Calculations on SrGeSeS (P21) with r2SCAN+rVV10 yield a highest zone-centre line's slope with pressure of 5.92 cm⁻¹ per GPa, a highest zone-centre line's Grüneisen parameter of 0.70, a highest Raman-active line's slope with pressure of 5.92 cm⁻¹ per GPa, a least Grüneisen parameter of a zone-centre line above 50 cm⁻¹ of -0.08, a bulk modulus under hydrostatic pressure of 36 GPa and a highest vibration at Γ, without the longitudinal shift of 308 cm⁻¹. With DFT-r2SCAN, we obtain for Rb2LiScCl6 (Fm-3m) a highest zone-centre line's slope with pressure of 10.28 cm⁻¹ per GPa, a highest zone-centre line's Grüneisen parameter of 0.86, a highest Raman-active line's slope with pressure of 12.15 cm⁻¹ per GPa, a least Grüneisen parameter of a zone-centre line above 50 cm⁻¹ of 0.86, a bulk modulus under hydrostatic pressure of 26 GPa and a highest vibration at Γ, without the longitudinal shift of 311 cm⁻¹.